Computed values

According to r2SCAN+rVV10, EuBr₂ (No. 85) has an average Eu Bader charge of 1.55 e and an average Br Bader charge of -0.77 e.

At the DFT (r2SCAN) level, ZrCu₅Al₇ (No. 44) shows an average Zr Bader charge of 1.25 e, an average Cu Bader charge of -1.43 e and an average Al Bader charge of 0.84 e.

According to r2SCAN+rVV10, RbAuPo (No. 51) has an average Rb Bader charge of 0.79 e, an average Au Bader charge of -0.39 e and an average Po Bader charge of -0.39 e.

According to DFT (r2SCAN), NaAlW2O8 (C2/c) has an average Na Bader charge of 0.91 e, an average Al Bader charge of 2.62 e, an average W Bader charge of 3.00 e and an average O Bader charge of -1.19 e.

According to r2SCAN+U, Fr₃MoF₇ (No. 127) has an average Fr Bader charge of 0.94 e, an average Mo Bader charge of 2.61 e and an average F Bader charge of -0.78 e.

According to DFT (r2SCAN), Nb4MoSi3 (I4/mcm) has an average Nb Bader charge of 0.83 e, an average Mo Bader charge of 0.10 e and an average Si Bader charge of -1.14 e.

At the r2SCAN+rVV10 level, C₁₄H₂₂N₈O₁₂ (No. 2) shows an average C Bader charge of 0.23 e, an average H Bader charge of 0.24 e, an average O Bader charge of -0.58 e and an average N Bader charge of -0.19 e.

At the DFT (r2SCAN) level, Ti₃RuO₈ (No. 71) shows an average Ti Bader charge of 2.38 e, an average Ru Bader charge of 1.93 e and an average O Bader charge of -1.13 e.

At the DFT (r2SCAN) level, ordered LaPd₂Sn₀.₅Ge₁.₅ (No. 115) shows an average La Bader charge of 1.62 e, an average Pd Bader charge of -0.78 e, an average Sn Bader charge of 0.25 e and an average Ge Bader charge of -0.12 e.

At the DFT (r2SCAN) level, TiV₁₂Mo₆ (No. 2) shows an average Ti Bader charge of 0.95 e, an average V Bader charge of 0.31 e and an average Mo Bader charge of -0.78 e.

At the DFT (r2SCAN) level, Y₃RhGa₃Sn₂ (No. 189) shows an average Y Bader charge of 1.59 e, an average Rh Bader charge of -1.32 e, an average Ga Bader charge of -0.19 e and an average Sn Bader charge of -1.45 e.

According to DFT (r2SCAN), NaBi(SeO₄)₂ (No. 12) has an average Na Bader charge of 0.91 e, an average Bi Bader charge of 2.15 e, an average Se Bader charge of 2.97 e and an average O Bader charge of -1.13 e.

According to DFT (r2SCAN), BiCd₄O(BO₃)₃ (No. 8) has an average Bi Bader charge of 2.01 e, an average Cd Bader charge of 1.37 e, an average B Bader charge of 2.40 e and an average O Bader charge of -1.47 e.

At the r2SCAN+U+rVV10 level, CsTlWBr₆ (No. 163) shows an average Cs Bader charge of 0.86 e, an average Tl Bader charge of 0.72 e, an average W Bader charge of 1.86 e and an average Br Bader charge of -0.57 e.

According to DFT (r2SCAN), LuB₆O₉(OH)₃ (No. 161) has an average Lu Bader charge of 2.32 e, an average H Bader charge of 0.64 e, an average B Bader charge of 2.44 e and an average O Bader charge of -1.57 e.

At the r2SCAN+U+rVV10 level, WF5 (C2/c) shows an average W Bader charge of 3.19 e and an average F Bader charge of -0.64 e.